Calculated properties

AMSET, without screening, in r²SCAN with spin-orbit coupling predicts that chalcopyrite copper aluminum sulfide (space group I4̄2d) (temperature: 900, carriers: electrons, doping: 19) has an electron mobility at 900 K (AMSET) of 32 cm²/(V s), an AMSET-predicted Seebeck coefficient α at 900 K for 10¹⁹ cm⁻³ electron doping of -430 uV/K and a maximum n-type power factor at 900 K (AMSET) of 27.8 μW/(cm K²).